Computed values

formula & symmetry & method & remark & result \\
\hline
KAlF$_4$ (potassium aluminum fluoride) & P4/mbm & PET-OMat-S+D3(BJ) (machine-learned potential) & - & conventional cell volume 160.4 Å³; number of atoms in the cell 12 \\
Sc$_3$AlN$_4$ (scandium aluminum nitride) & C2/m & SevenNet-0 (machine-learned potential) & - & conventional cell volume 171.9 Å³; number of formula units Z 2 \\
C15 HfZn$_2$ & - & PBE0 & - & conventional cell volume 396.7 Å³; number of atoms in the cell 24 \\
MgSn$_2$O$_5$ (magnesium tin oxide) & Cmcm & rigid-ion Morse (force field) & - & conventional cell volume 415.6 Å³; number of formula units Z 4; volume per atom 12.99 Å³ \\
FeNi$_5$Au$_2$N$_2$ (iron nickel gold nitride) & I4/mmm & r²SCAN & - & conventional cell volume 223.3 Å³; number of atoms in the cell 20 \\
HfTi$_2$Sn intermetallic & Pmmm & LDA & - & conventional cell volume (4 atoms) 72.25 Å³; volume per atom 18.06 Å³ \\
NbV intermetallic & Pm$\bar{3}$m & GGA-PBEsol & - & conventional cell volume 30.62 Å³; number of atoms in the cell 2 \\
BiInTe (bismuth indium telluride) & P$\bar{3}$m1 & HSE & - & conventional cell volume 227.0 Å³; number of atoms in the cell 6; volume per atom 37.83 Å³ \\
SrAgAlGa$_5$ intermetallic & P4mm & HSE12s & - & conventional cell volume 167.2 Å³; number of formula units Z 1 \\
Mn$_3$S$_2$Se & I$\bar{4}$m2 & GGA-PBE & not the ground state & conventional cell volume 283.0 Å³; number of atoms in the cell 12; volume per atom 23.59 Å³ \\
GeSi & P$\bar{6}$m2 & r²SCAN & - & conventional cell volume 85.28 Å³; number of atoms in the cell 4 \\
LaIr$_2$Zn$_2$B (lanthanum iridium zinc boride) & P4/mmm & r²SCAN & - & conventional cell volume 98.58 Å³; number of atoms in the cell 6; volume per atom 16.43 Å³ \\
Tl2Si2O5 & Fm-3 & r²SCAN & - & conventional cell volume (144 atoms) 2971 Å³; volume per atom 20.63 Å³ \\
CaZrZnGa & F-43m & SCAN+rVV10 & - & conventional cell volume (Z = 4) 325.6 Å³ \\
MgNbPd6 & P4/mmm & SG4 & - & conventional cell volume (8 atoms) 119.2 Å³; volume per atom 14.90 Å³ \\
Hf4C2SbP & P-6m2 & GGA-PBEsol & - & conventional cell volume 126.7 Å³; number of atoms in the cell 8 \\
NiSi$_2$ (nickel silicide) & Pnnm & MACE-MPA-0 (machine-learned potential) & - & conventional cell volume 82.77 Å³; number of atoms in the cell 6 \\
Mg$_5$Hf$_3$ intermetallic & I4/mmm & MACE-MPA-0 (machine-learned potential) & - & conventional cell volume 351.6 Å³; number of atoms in the cell 16 \\
Cs$_2$Cu$_7$Se$_4$Te$_2$ & Cmm2 & r²SCAN & - & conventional cell volume (Z = 2) 699.0 Å³ \\
Zr3Si & Pm-3m & mBEEF & - & conventional cell volume (4 atoms) 78.86 Å³ \\
Sc$_{11}$Pt$_4$Al$_9$ intermetallic & Cmmm & r²SCAN & - & conventional cell volume (48 atoms) 911.5 Å³ \\
Cu3Au-type Cu$_3$Pd & - & LDA & - & conventional cell volume 47.24 Å³; number of formula units Z 1 \\
Sc3GaAl4N8 & R-3m & PET-MAD-S 1.6+D3(BJ) (machine-learned potential) & - & conventional cell volume (hexagonal axes) 451.0 Å³; number of formula units Z 3 \\
HfTaAg intermetallic & P4/nmm & HSE & - & conventional cell volume (Z = 2) 114.3 Å³; volume per atom 19.05 Å³ \\
Li$_2$RhIn intermetallic & F$\bar{4}$3m & r2SCAN+rVV10 & - & conventional cell volume (16 atoms) 242.9 Å³; volume per atom 15.18 Å³ \\
Al$_3$B$_3$BeO$_{12}$Th & R32 & r²SCAN & - & conventional cell volume (hexagonal axes) 561.6 Å³; number of formula units Z 3 \\
Lu2ZrO5 & P-1 & r²SCAN & - & conventional cell volume 418.6 Å³; number of atoms in the cell 32 \\
Sr6S5Se & C2/m & r2SCAN+D3(BJ)-ATM & - & conventional cell volume 665.7 Å³; number of formula units Z 2 \\
tetragonal B1 Cu2 In1 S4 & I$\bar{4}$ & r²SCAN & - & conventional cell volume 278.9 Å³; number of atoms in the cell 16 \\
GeNi$_2$Si & Pmn2$_1$ & SevenNet-0 (machine-learned potential) & - & conventional cell volume 103.2 Å³; number of atoms in the cell 8; volume per atom 12.90 Å³ \\
ZrTiGe2Sb2 & P4mm & BEEF-vdW & - & conventional cell volume 122.2 Å³; number of formula units Z 1 \\
ZrSn2S3Se3 & P3m1 & HSE06+D3(BJ) & - & conventional cell volume 205.3 Å³; number of atoms in the cell 9; volume per atom 22.81 Å³ \\